Simulation summary

Q: What does r2SCAN and r2SCAN+rVV10 give for rhombohedral ordered MgTe$_{0.5}$S$_{0.5}$ (R3m)?
A: The largest electro-optic tensor element r$_{ij}$ is 0.79 pm/V, the maximum electro-optic figure of merit n³r is 7.61 pm/V and the largest electro-optic n³r normalised to the permittivity along the field is 1.08 pm/V.

Task: estimate the r²SCAN result for orthorhombic RhAsS (Pca2$_{1}$).
Answer: largest electro-optic tensor element r$_{ij}$ 0.36 pm/V, maximum electro-optic figure of merit n³r 24.1 pm/V and largest electro-optic n³r normalised to the permittivity along the field 1.23 pm/V

Task: estimate the r²SCAN result for HoHSe (P-6m2).
Answer: largest electro-optic tensor element r$_{ij}$ 1.34 pm/V, maximum electro-optic figure of merit n³r 29.5 pm/V and largest electro-optic n³r normalised to the permittivity along the field 2.27 pm/V

Q: What does r²SCAN give for TaPtGa (F-43m)?
A: The largest electro-optic tensor element r$_{ij}$ is 2.07 pm/V, the maximum electro-optic figure of merit n³r is 164 pm/V, the largest electro-optic n³r normalised to the permittivity along the field is 6.86 pm/V and the real part of the refractive index is 4.292.

Task: estimate the r2SCAN and r2SCAN+rVV10 result for tetragonal AgIn$_{4}$AlSe$_{8}$ (P-42m).
Answer: largest electro-optic tensor element r$_{ij}$ 5.58 pm/V, maximum electro-optic figure of merit n³r 101 pm/V and largest electro-optic n³r normalised to the permittivity along the field 9.42 pm/V

Task: estimate the r²SCAN result for langasite-type Sr$_{3}$Al$_{3}$TaSi$_{2}$O$_{14}$.
Answer: largest electro-optic tensor element r$_{ij}$ 0.71 pm/V, maximum electro-optic figure of merit n³r 3.70 pm/V and largest electro-optic n³r normalised to the permittivity along the field 0.37 pm/V

Q: What does r²SCAN give for tetragonal ordered Mg$_{0.5}$Hg$_{0.5}$S (I-42d)?
A: The largest electro-optic tensor element r$_{ij}$ is 9.20 pm/V, the maximum electro-optic figure of merit n³r is 118 pm/V and the largest electro-optic n³r normalised to the permittivity along the field is 8.89 pm/V.

Q: What does r²SCAN give for half-Heusler ZrIrSb?
A: The largest electro-optic tensor element r$_{ij}$ is 0.22 pm/V, the maximum electro-optic figure of merit n³r is 12.2 pm/V, the largest electro-optic n³r normalised to the permittivity along the field is 0.58 pm/V and the real part of the refractive index is 3.832.

Q: What does r²SCAN give for orthorhombic Cu$_{3}$PSe$_{2}$S$_{2}$ (Pmn2$_{1}$)?
A: The largest electro-optic tensor element r$_{ij}$ is 4.45 pm/V, the maximum electro-optic figure of merit n³r is 152 pm/V and the largest electro-optic n³r normalised to the permittivity along the field is 12.9 pm/V.

Task: estimate the r²SCAN result for cubic CsXeF$_{7}$ (P2$_{1}$3).
Answer: largest electro-optic tensor element r$_{ij}$ 1.50 pm/V, maximum electro-optic figure of merit n³r 5.69 pm/V, largest electro-optic n³r normalised to the permittivity along the field 0.87 pm/V and real part of the refractive index 1.56

Q: What does r²SCAN give for triclinic BaNb$_{2}$F$_{12}$ (P1)?
A: The largest electro-optic tensor element r$_{ij}$ is 3.12 pm/V, the maximum electro-optic figure of merit n³r is 10.0 pm/V and the largest electro-optic n³r normalised to the permittivity along the field is 1.78 pm/V.

Task: estimate the r²SCAN result for cubic IrAsTe (P2$_{1}$3).
Answer: largest electro-optic tensor element r$_{ij}$ 0.52 pm/V, maximum electro-optic figure of merit n³r 36.4 pm/V, largest electro-optic n³r normalised to the permittivity along the field 1.68 pm/V and real part of the refractive index 4.13

Q: What does r²SCAN give for rhombohedral RbCd(NO$_{2}$)$_{3}$ (R3)?
A: The largest electro-optic tensor element r$_{ij}$ is 3.50 pm/V, the maximum electro-optic figure of merit n³r is 16.0 pm/V and the largest electro-optic n³r normalised to the permittivity along the field is 2.75 pm/V.

Task: estimate the r²SCAN result for orthorhombic CoPS (Pca2$_{1}$).
Answer: largest electro-optic tensor element r$_{ij}$ 0.99 pm/V, maximum electro-optic figure of merit n³r 68.2 pm/V and largest electro-optic n³r normalised to the permittivity along the field 3.28 pm/V

Task: estimate the r²SCAN result for rhombohedral BaAl$_{2}$Sb$_{2}$O$_{7}$ (R32).
Answer: largest electro-optic tensor element r$_{ij}$ 1.35 pm/V, maximum electro-optic figure of merit n³r 8.19 pm/V and largest electro-optic n³r normalised to the permittivity along the field 0.90 pm/V

Task: estimate the r²SCAN result for hexagonal Y$_{2}$CuAuO$_{4}$ (P-6m2).
Answer: largest electro-optic tensor element r$_{ij}$ 0.21 pm/V, maximum electro-optic figure of merit n³r 2.38 pm/V and largest electro-optic n³r normalised to the permittivity along the field 0.21 pm/V